DFT results

AgCu3 in Pmmn / DFT-r2SCAN / conventional cell volume: 103.7 Å³ / number of formula units Z: 2 / volume per atom: 12.96 Å³
Ge4SSe2Te in P2/m / SevenNet-0 (machine-learned potential) / conventional cell volume: 187.8 Å³ / number of formula units Z: 1 / volume per atom: 23.47 Å³
CaGe8 in P63mc / DFT-r2SCAN / conventional cell volume: 416.2 Å³ / number of formula units Z: 2 / volume per atom: 23.12 Å³
K2EuTa5O15 in Pbam / DFT-r2SCAN / conventional cell volume: 617.3 Å³ / number of atoms in the cell: 46 / volume per atom: 13.42 Å³
WMoPtSi3 in Amm2 / DFT-r2SCAN / conventional cell volume (12 atoms): 170.2 Å³ / volume per atom: 14.19 Å³
RuNi in R-3m / RPBE / conventional cell volume (hexagonal axes, 6 atoms): 76.64 Å³ / volume per atom: 12.77 Å³
ZrFeH in Pmma / SOGGA11 / conventional cell volume: 70.99 Å³ / number of formula units Z: 2
Ni6Ga8Al in R-3 / DFT-PBEsol / conventional cell volume (hexagonal axes, Z = 3): 606.6 Å³ / volume per atom: 13.48 Å³
Ta2WTe in P4/nmm / r2SCAN+rVV10 / conventional cell volume: 159.7 Å³ / number of formula units Z: 2
U2PdC2 in I4/mmm / DFT-r2SCAN (remark: doubtful) / conventional cell volume (Z = 2): 159.3 Å³
Na2MgSnTe4 in I-42m / r2SCAN+rVV10 / conventional cell volume (16 atoms): 489.6 Å³ / volume per atom: 30.60 Å³
FeCo3 in Pmmn / PET-OMat-S (machine-learned potential) / conventional cell volume: 176.2 Å³ / number of atoms in the cell: 16